First-principles data

Ba2CuSb3 (space group #69); r2SCAN+rVV10; real part of the dielectric constant at a wavelength of 633 nm: 4.7; imaginary part of the dielectric function at 633 nm: 16
SnO2(100) (P4_2/mnm) grown on Y6WO12(01-12) (R-3); r2SCAN+rVV10 with HSE06 band edges; valence band step from Y6WO12 to SnO2: -1.34 eV; conduction band step from Y6WO12 to SnO2: -2.91 eV
Be2CaH8Mg (space group #147); DFT-r2SCAN; electron effective mass mn* (density of states): 2.7 m₀; electron effective density of states (Nc) at 300 K: 1.1e+20 cm^-3; gap to the next-higher conduction band: 1.24 eV; hole effective mass mh*: 1.9 m₀; density of states effective mass of holes: 4.2 m₀; effective density of states for holes at T = 300 K: 2.2e+20 cm^-3
Ir2Mg3Y3Zn (space group #189); DFT-r2SCAN; interband ε2 at 0.5 eV: 100; interband ε2 at 0.75 eV: 43; interband ε2 at 1 eV: 41; interband ε2 at 1.25 eV: 30; interband ε2 at 1.5 eV: 27; interband ε2 at 2 eV: 19
IPr3S8Si2 (space group #15); DFT-r2SCAN; stiffness coefficient c11: 83.5 GPa; stiffness coefficient c12: 37.0 GPa; stiffness coefficient c13: 30.3 GPa; stiffness coefficient c22: 78.7 GPa; stiffness coefficient c23: 44.4 GPa; stiffness coefficient c33: 94.6 GPa
tetragonal O3PbTi; DD-RSH-CAM with spin-orbit coupling; computed difference between the lowest direct and fundamental band gaps (E_dir − Eg) in DD-RSH-CAM: 0.37 eV
AlCTi2 (space group #166); DFT-r2SCAN; ⟨ε2^inter⟩ (800–2500 nm): 26
AgBHg2S4 (space group #31), free holes; HSE06 with spin–orbit coupling; peak relaxation-time-normalized power factor at 300 K: 9.1 ×10¹⁰ W/(m K² s); peak relaxation-time-normalized power factor at 600 K: 23 ×10¹⁰ W/(m K² s); peak relaxation-time-normalized power factor at 900 K: 35 ×10¹⁰ W/(m K² s)
AlCuSTe (space group #5); MS0; computed bandgap energy: 1.2 eV
CFeY (space group #74); DFT-r2SCAN; mass per unit volume: 5.47 g/cc
La2TeI2 (space group R-3m); r2SCAN+rVV10; interband ε2 at 3 eV: 1.2; interband ε2 at 5 eV: 7.1
Sn4AsTe7 (space group P-3m1); r2SCAN+rVV10; computed bandgap energy: 0.0 eV
Al2Ca5Sb6 (space group #55), Sn atom occupying a Sb lattice site (Sn_Sb), Wyckoff site 4h, x = 0.02, y = 0.4, z = 0.5, growth conditions giving the lowest defect formation energy; r2SCAN+rVV10 with HSE06 band edges; formation energy (EF = Eg/2): 0.35 eV
AgAu2Pt3 (space group #164); DFT-r2SCAN; total DOS at the Fermi energy calculated with SOC: 0.46 per eV per atom
As2SeTe3Y6 (space group #12); r2SCAN+rVV10; normalized first moment of the occupied Te 5s projected density of states about EF: -12.60 eV; tellurium 5p occupation number per atom: 4.6; normalized first moment of the occupied Te 5p projected density of states about EF: -4.21 eV; selenium 4p occupation number per atom: 4.6; normalized first moment of the occupied Se 4p projected density of states about EF: -5.26 eV
Ca3NiZn2 (space group #62); DFT-r2SCAN; formation energy from the elements: -0.2 eV per atom
CuNi3O4 (space group #65); r2SCAN+U; Vzz(Cu): -17.1 ×10²¹ V/m²; EFG asymmetry (Cu): 0.07; absolute value of the nuclear quadrupole coupling constant of copper: 90.9 MHz; max. NQR freq. (Cu): 45.5 MHz
Ca2MgO6Pu (space group #14); r2SCAN+U; Vzz(Ca): -2.52 ×10²¹ V/m²; EFG asymmetry (Ca): 0.51; absolute value of the nuclear quadrupole coupling constant of calcium: 2.49 MHz; max. NQR freq. (Ca): 0.518 MHz; Vzz(Mg): 0.32 ×10²¹ V/m²; EFG asymmetry (Mg): 0.37
Ba2Ca3Rh2 (space group #12); DFT-r2SCAN; stiffness coefficient c44: 15.3 GPa; stiffness coefficient c55: 10.7 GPa; stiffness coefficient c66: 13.2 GPa; stiffness coefficient c15: 2.0 GPa; stiffness coefficient c25: -0.8 GPa; stiffness coefficient c35: 5.4 GPa
EuF8Na2Sr (space group #119); DFT-r2SCAN; convex hull distance ΔE_hull: 16 meV per atom; cohesive energy: 4.48 eV per atom; mass per unit volume: 4.30 g/cc
Ca2FeN2Ni (space group #47); DFT-r2SCAN; average Bader volume of Ca: 12.7 Å^3; average Bader volume of Ni: 18.2 Å^3; average Bader volume of Fe: 18.5 Å^3; average Bader volume of N: 14.3 Å^3
Mn3N4 (space group Pnma); DFT-r2SCAN; free-carrier plasma frequency: 1.43 eV; r.m.s. Fermi speed: 1.95 ×10⁵ m/s; resistivity–mean free path product (ρλ): 50.4 ×10⁻¹⁶ Ω m²; minimum unscreened plasma frequency: 1.12 eV; highest plasma frequency ωp in any direction: 1.71 eV; electrical resistivity times electron mean free path (ρ·λ) for transport along the best axis: 37.2 ×10⁻¹⁶ Ω m²
ClGdMoO4 (space group #12), (100)-oriented surface, O termination above Cl and Mo; DFT-r2SCAN; displacement of surface oxygen atoms away from the middle of the slab: -0.08 Å
AlO8S2Tl (space group #164); r2SCAN shifted to the HSE06 gap; absorption threshold for vertical transitions at α = 1 μm⁻¹: 7.41 eV; computed absorption onset energy minus bandgap: 0.74 eV; absorption threshold for vertical transitions at α = 10 μm⁻¹: 7.55 eV; direct optical absorption coefficient α at λ = 589 nm: 0.00 per μm; photovoltaic efficiency limit of a 0.5 μm film from direct optical transitions: 0.0 %
AgOP2Y2 (space group #12); DFT-r2SCAN; average distance from the Y site to the atoms in its nearest-neighbour shell: 2.269 Å
FePt6Sc (space group #123); DFT-r2SCAN; magnetic moment per atom: 0.6 Bohr magnetons per atom
CdS2Zn (space group #33), S-site vacancy (V_S), Wyckoff site 4a, x = 0.1, y = 0.14, z = 0.61; DD-RSH-CAM (remark: further charges may be stable); trap level Et − Ev (2+/0): 1.83 eV; trap depth Ec − Et (2+/0): 1.49 eV
Pd4Ag4Au (space group I4/mmm); DFT-r2SCAN; reflectance (λ = 450 nm): 53 %; reflectance (λ = 550 nm): 59 %; reflectance (λ = 633 nm): 60 %; reflectance (λ = 650 nm): 61 %
guyanaite (CrHO2) (space group #31), 600 K; r2SCAN+U; 50% quantile of the κL-weighted phonon frequency distribution: 141 cm^-1; 90% quantile of the κL-weighted phonon frequency distribution: 249 cm^-1
Y3Rh3InSn2 (space group Amm2); DFT-r2SCAN; partial DOS of Y 4d states at EF per eV and Y atom: 0.81; partial DOS of Rh 4d states at EF per eV and Rh atom: 0.51; partial DOS of In 5s states at EF per eV and In atom: 0.025; partial DOS of In 5p states at EF per eV and In atom: 0.86; partial DOS of Sn 5s states at EF per eV and Sn atom: 0.028; partial DOS of Sn 5p states at EF per eV and Sn atom: 0.61
NbMoCN (space group P-3m1), 2 + 2 superlattice; TPSS; density of states within about 0.4 eV of the Fermi energy: 0.529 states/eV per atom
LaPd2Si (space group #63); DFT-r2SCAN; interband ε2 at 3 eV: 9.5; interband ε2 at 5 eV: 7.4